With DFT-PBEsol, we obtain for PdCuSbO (P4/nmm) a min. optical phonon freq. at Γ (imag. as negative) of 16.71 cm-1.
With PET-OMat-S+D3(BJ) (machine-learned potential), we obtain for β-InSe (P63/mmc) (+1% uniaxial strain along [1-100]) a min. optical phonon freq. at Γ (imag. as negative) of 17.20 cm-1.
Calculations on the gold gallium sulfide AuGaS<sub>2</sub> (I-42d) with hybrid DFT (HSE06) yield a min. optical phonon freq. at Γ (imag. as negative) of -33.13 cm-1.
With PET-OMat-S (machine-learned potential), we obtain for the Ag-Cu-Zn compound AgCuZn<sub>4</sub> (C2/m) a min. optical phonon freq. at Γ (imag. as negative) of 74.09 cm-1.
With hybrid DFT (HSE06), we obtain for CuMg2AlS4 (I-4) a min. optical phonon freq. at Γ (imag. as negative) of 93.83 cm-1.
With DFT-PBEsol, we obtain for BrH<sub>3</sub>Sr<sub>2</sub> (P-3m1) (same cell size and shape as Ba<sub>2</sub>H<sub>3</sub>Br) a min. optical phonon freq. at Γ (imag. as negative) of 48.98 cm-1, a mean electronic dielectric constant ε<sub>∞</sub> of 4.151 and a zero-frequency electronic refractive index (directional average) of 2.037.
With DFT-PBEsol, we obtain for LiFe2IO6 (R3) a min. optical phonon freq. at Γ (imag. as negative) of 125.7 cm-1.
Calculations on Cu2SiSe3 (Imm2) (at 2 GPa) with DFT-PBEsol yield a min. optical phonon freq. at Γ (imag. as negative) of 48.17 cm-1.
Calculations on cubic CaF<sub>2</sub> (+2% strain applied along the [110] axis) with DFT-PBEsol yield a min. optical phonon freq. at Γ (imag. as negative) of 228.4 cm-1, a mean electronic dielectric constant ε<sub>∞</sub> of 2.319 and a zero-frequency electronic refractive index (directional average) of 1.523. When unstrained CaF2 (Fm-3m) is measured, the electronic permittivity is 2.04 and the refractive index is 1.434 (average index).
Calculations on the Sc-Zr-Al compound ScZr<sub>2</sub>Al (P4/mmm) with rVV10 yield a min. optical phonon freq. at Γ (imag. as negative) of 170.4 cm-1.
Calculations on MgSi2O5 (Cmcm) with DFT-PBEsol yield a min. optical phonon freq. at Γ (imag. as negative) of 156.6 cm-1.
Calculations on β-cristobalite O<sub>2</sub>Si (I-42d) (+1% strain applied along the [100] axis) with DFT-PBEsol yield a min. optical phonon freq. at Γ (imag. as negative) of 117.7 cm-1.
Calculations on the gold aluminum silicide AuAl<sub>4</sub>Si (P4/mmm) with PET-OMat-S (machine-learned potential) yield a min. optical phonon freq. at Γ (imag. as negative) of 109.6 cm-1.
With HISS+SOC, we obtain for Rb₂Li₄PSb (Pmm2) (constrained to the Cs₂Li₄PSb lattice) a min. optical phonon freq. at Γ (imag. as negative) of 31.56 cm-1.
Calculations on Ba2InPO6 (Fm-3m) with DFT (LDA) yield a min. optical phonon freq. at Γ (imag. as negative) of 151.5 cm-1.
Calculations on NaVI3 (P63/mmc) with DFT-PBEsol (remark: not the ground state) yield a min. optical phonon freq. at Γ (imag. as negative) of -74.94 cm-1.
With hybrid DFT (HSE06), we obtain for the Cu-Ni-Pt compound Cu<sub>2</sub>NiPt (P4/mmm) a min. optical phonon freq. at Γ (imag. as negative) of 137.6 cm-1.
Calculations on the Zr-Co-Ni-Zn compound ZrCoNiZn (F-43m) with DFT (r2SCAN) yield a min. optical phonon freq. at Γ (imag. as negative) of 164.4 cm-1.
Calculations on KTl2InBr4 (P2/m) (-2.4% biaxial strain in the (100) plane, other dimensions held) with DFT-PBEsol yield a min. optical phonon freq. at Γ (imag. as negative) of 13.82 cm-1, a mean electronic dielectric constant ε<sub>∞</sub> of 5.224 and a zero-frequency electronic refractive index (directional average) of 2.286.
With PET-MAD-S 1.6+D3(BJ) (machine-learned potential), we obtain for At<sub>2</sub>Cd (R-3m) a min. optical phonon freq. at Γ (imag. as negative) of 39.27 cm-1.
Calculations on the tin sulfide Sn<sub>4</sub>S<sub>5</sub> (I4/m) (-1.2% equibiaxial strain in (110)) with DFT (r2SCAN) yield a min. optical phonon freq. at Γ (imag. as negative) of 69.52 cm-1.
With hybrid DFT (HSE06), we obtain for the lead molybdenum oxide Pb<sub>3</sub>MoO<sub>6</sub> (R-3) (same cell size and shape as Ca<sub>3</sub>MoO<sub>6</sub>) a min. optical phonon freq. at Γ (imag. as negative) of -69.80 cm-1.
With DFT-PBEsol, we obtain for the Ir-Ga compound IrGa (P6<sub>3</sub>/mmc) a min. optical phonon freq. at Γ (imag. as negative) of 112.8 cm-1.
With PET-MAD-S 1.6 (machine-learned potential), we obtain for CuGe2As3 (Cc) a min. optical phonon freq. at Γ (imag. as negative) of 55.47 cm-1.